Q: What does r2SCAN-L give for the (110) surface of Mg2Y2Cu in Ibam (11.5 Å film) (remark: doubtful: it includes the strain energy of another functional's geometry)?
A: The surface energy γ is 0.94 J/m².

Q: What does DFT (r2SCAN) give for intermetallic La₂PtCu₅ in Cmcm, orthorhombic?
A: The first-neighbor distance r(Cu–Cu) is 2.38 Å, the nearest-neighbour Pt–Cu distance is 2.60 Å, the nearest-neighbour La–Cu distance is 2.98 Å and the nearest-neighbour La–Pt distance is 3.04 Å.

Q: What does DFT (r2SCAN) give for intermetallic NbRu₅CoAl₅ in I4̄m2, tetragonal?
A: The a-axis length is 4.238 Å, the c lattice constant is 17.93 Å, the density is 8.168 g cm⁻³ and the average nearest-neighbour interatomic distance is 2.575 Å.

Task: estimate the DFT (r2SCAN) result for rubidium calcium thorium oxide (Rb₂CaThO₄) in P2/m, monoclinic (biaxial ε∥ = +2.4%, (010) plane).
Answer: a-axis length 6.322 Å, unit-cell parameter b 3.621 Å, c lattice constant 7.011 Å, density 5.504 g cm⁻³, average nearest-neighbour interatomic distance 2.509 Å and d_min(Th–first shell) 2.300 Å

Q: What does r2SCAN+rVV10 give for cesium sodium tin bromide (CsNaSn₂Br₆) in R3, rhombohedral?
A: The number of electrons in occupied 5p states per Cs atom is 6.0, the Cs 5p-band center vs. VBM (occupied states) is -8.41 eV, the number of electrons in occupied 5s states per Sn atom is 1.9, the Sn 5s-band center vs. VBM (occupied states) is -5.68 eV, the number of electrons in occupied 5p states per Sn atom is 1.5 and the number of electrons in occupied 4p states per Br atom is 5.5.

Task: estimate the hybrid DFT (HSE06) result for Sm₃Ti₃O₈Se₂ in P2₁/m, monoclinic (remark: 4f levels left out).
Answer: calculated smallest direct gap 1.65 eV

Q: What does DFT (r2SCAN) give for bismuth ruthenium oxide (Bi₂RuO₆) in P1̄, triclinic?
A: The compression modulus is 89 GPa.

Q: What does r2SCAN+rVV10 give for rubidium thorium sulfide (Rb₂Th₂S₅) in Cmce, orthorhombic?
A: The 1D u_rms(Rb) at 298 K is 0.132 Å, the 1D u_rms(Th) at 298 K is 0.088 Å and the 1D u_rms(S) at 298 K is 0.102 Å.

Task: estimate the DFT (r2SCAN) result for chromium iron rhodium nitride (Cr₂FeRhN) in Pmm2, orthorhombic.
Answer: Vzz(Fe) -3.99 ×10²¹ V/m², (Vxx − Vyy)/Vzz at the Fe site 0.34, Vzz(Rh) -3.35 ×10²¹ V/m², (Vxx − Vyy)/Vzz at the Rh site 0.24, Vzz(N) 2.92 ×10²¹ V/m² and (Vxx − Vyy)/Vzz at the N site 0.20

Q: What does DFT (r2SCAN) give for a (0 1 1) slab of lanthanum phosphide (LaP₇) in P2₁/c, monoclinic (top layer a half-occupied layer of P, then 2 P and LaP₂, from the bulk band edges)?
A: The surface ionization potential is 5.47 eV.

Task: estimate the HSE06 with spin–orbit coupling result for CB electrons in Zr(PO₄)F in C2/c, monoclinic.
Answer: peak thermoelectric power factor per relaxation time at 300 K 13 ×10¹⁰ W/(m K² s), peak thermoelectric power factor per relaxation time at 600 K 24 ×10¹⁰ W/(m K² s) and peak thermoelectric power factor per relaxation time at 900 K 28 ×10¹⁰ W/(m K² s)

Task: estimate the DFT (r2SCAN) result for scheelite-type YVO₄.
Answer: electronic part of the relative permittivity (εel) 4.60, ε_ion 11.0, optical refractive index 2.14, birefringence Δn 0.093, R (below Eg) 0.132 and αe 9.22 Å³ per formula unit
When YVO4 (I41/amd) is measured, the size of the birefringence is 0.2268 (single crystal, at 589 nm, positive uniaxial). When YVO4 (tetragonal, I41/amd) is measured, the refractive index is 2.1 (single crystal, average index).